hexagonal Ba3Mg3In2Ga [P-62m] was studied in HSE06, where its elastic stiffness constant C11 equals 32.01 GPa, its elastic stiffness constant C12 equals 11.93 GPa, its elastic stiffness constant C13 equals 27.68 GPa, its elastic stiffness constant C33 equals 33.43 GPa and its elastic stiffness constant C44 equals 18.44 GPa.
orthorhombic ordered ZrSe1.5S0.5 [Pmn2_1] (300 K) was studied in r2SCAN+rVV10, where its median phonon MFP for thermal transport equals 51 nm, its median velocity of the phonons responsible for heat conduction equals 2.6 km s⁻¹ and its median lifetime of heat-carrying phonons equals 24 ps.
orthorhombic GaAsO3 [Pcca] was studied in r2SCAN, where its As NQCC (absolute value) equals 201 MHz and its highest nuclear quadrupole resonance frequency of arsenic equals 107 MHz.
Within r2SCAN+rVV10, La-Al-O glass (cation ratio La:Al = 81:19) (remark: a learned potential made the glass; this method failed its lab check; its conductivities tend to be low) is found to have a thermal conductivity (Allen-Feldman, 600 K) of 0.800 W/mK.
Within HSE06, orthorhombic Mg2PtO4 [Imma] is found to have a theoretical E_g^dir of 2.90 eV, a theoretical band gap with SOC of 2.96 eV and a theoretical minimum direct band gap with spin-orbit coupling of 2.96 eV.
Within PBEsol, rhombohedral Ti2Al3Ru3 [R-3m] is found to have a bulk modulus B of 170 GPa.
triclinic C17H13ClN2O [P-1] was studied in r2SCAN+rVV10, where its per-atom electron population of the occupied C(2p) states equals 2.7, its occupied C 2p band centre relative to the VBM equals -5.22 eV, its per-atom electron population of the occupied H(1s) states equals 0.6, its occupied H 1s band centre relative to the VBM equals -6.40 eV, its per-atom electron population of the occupied O(2p) states equals 4.5 and its occupied O 2p band centre relative to the VBM equals -5.15 eV.
Within r2SCAN with HSE06 band edges, nitrogen replacing selenium in olivine-type Mg2SiSe4 (4c lattice site at (0.07, 0.25, 0.74) in reduced coordinates) (remark: further charges may be stable) is found to have a ZPL energy for electron capture by the 0 charge state of 2.47 eV, a lattice relaxation energy for electron capture by the 0 charge state of 0.58 eV, a ⟨ħω⟩ (e⁻ capture, initial q = 0) of 31 meV, a lower bound on the Huang–Rhys factor S for electron capture in charge state 0 of 18.9, a classical electron capture barrier ΔE_b (initial charge 0) of 1.54 eV and a PL band maximum ħω_max for radiative capture of a CBM electron in charge state 0 of 1.89 eV.